[PBEsol+DMFT at 600 K, paramagnetic] AcTiO3 in #167, double counting: following, kelvin: 600: PM-state E_gap (DMFT) = 0.0 eV, mass enhancement m*/m from DFT+DMFT = 2.1, DMFT electronic specific heat coefficient per formula unit = 10.9 mJ/(mol K²), largest long-lived local moment along one axis in paramagnetic DMFT = 0.5 μ_B, largest equal-time local moment along one axis in DMFT = 1.35 μ_B
[PW91] hexagonal ZnSe: ΔE relative to the ZB phase = 4.88 meV/atom
[MACE-MPA-0+D3(BJ) (machine-learned potential)] Sn4S5Se3 in #156, two-dimensional (2D) nanosheet, thickness 1 layer: cleaving energy = 0.36 J m-2
[PBE] Cs7Rb3Se5 in #119: formation energy = -1.07 eV/atom
[r2SCAN+rVV10] Be4SeF6 in #216: cell volume per atom = 15.8 A^3/atom
[PBE] ZnO, -0.8% (0001) biaxial strain: hole eff. mass (directional harmonic avg.) = 0.440 m0; vs measured: unstrained ZnO (wurtzite, P63mc): hole mass = 0.59 m_e (single value)
[r²SCAN] FeCr3S6 in R3: energy relative to the most stable decomposition products = 30 meV/atom
[GLLB-SC] AlBP2 in #160, -0.5% (11-20) biaxial strain: calculated band gap Eg = 0.95 eV
[r2SCAN with the coupling to phonons] Zr3TcOs2 in #164: Sommerfeld constant γ from r2SCAN = 4.60 mJ/(mol K²)
[HSE06] Zn2In2S5 in R3m: calculated direct gap Eg^dir = 0.86 eV; vs measured: band gap = 2.5 eV (IIIa, 300 K, direct, E perpendicular to c, reflection)
[r²SCAN] NbTiCN in #156: formation energy = -0.96 eV/atom
[HSE (33% exchange) defect energies with mass action] ZnTe:P,S ([P] = 10^19.87 cm⁻³, [S] = 10^19.5 cm⁻³) grown at 1000 °C with anion share 0.32: base-10 logarithm of the hole concentration per cm³ = 19.84, log10 of the compensating charge concentration in cm⁻³ = 18.46, log10 concentration at the solubility limit (at./cm³) = 19.53, supersaturation Δμ = 0.173 eV
[r²SCAN] CeRu2Zn5 in #71: formation energy = -0.18 eV/atom
[PBEsol+DMFT at 600 K with a fixed double counting] O3-NaTiO2 in #166, double counting: fixed, kelvin: 600: spectral weight on magnetic ions normalised to the total at the poorer edge of the DMFT energy gap, assigned 0 if there is no gap or a broad band sets it = 0.0 %
[vdW-DF3-opt2] Mg4O3(OH)2 in #164: work function difference ΔΦ between the two faces of a free-standing layer = 0.00 eV
[r²SCAN] VGaAl2 in #129: net spin moment = 0.00 μB per atom
[PBE] KLuO2 in #194: formation energy = -2.72 eV/atom
[LDA] GaAl2PN2 in #156: DOS near EF (about ±0.2 eV) = 0.095 states/eV per atom
[r2SCAN+U] Ba3Co3O8 in #4: maximum magnetic moment on an individual atom = 2.88 μ_B, saturation magnetisation μ_0M_s = 0.00 T, energetic preference for ferromagnetism over the lowest-lying alternative ordering = -258 meV per magnetic atom
[r²SCAN] GdNbB4 in P6/mmm: Wulff shape elongation = 1, flatness of the crystal's equilibrium form = 1.17, average surface energy of the equilibrium crystal shape = 2.41 J m-2, formation energy ΔEf for a 5 nm crystallite = -0.540 eV/atom
[SevenNet-0 (machine-learned potential)] CuBaAs in #187: cell volume per atom = 25.8 A^3/atom
[r²SCAN] Re2Pt in #63: net spin moment = 0.00 μB per atom
[r²SCAN] MgTi2N in #164: theoretical density = 3.82 g/cm³, energy relative to the most stable decomposition products = 48 meV/atom, cohesion energy = 5.01 eV/atom, electronic density of states at the Fermi level N(EF) = 0.66 per eV per atom
[optB86b-vdW] 4H-Au in #194: DOS near EF (about ±0.2 eV) = 0.295 states/eV per atom, average Fermi velocity = 13.04 10⁵ m/s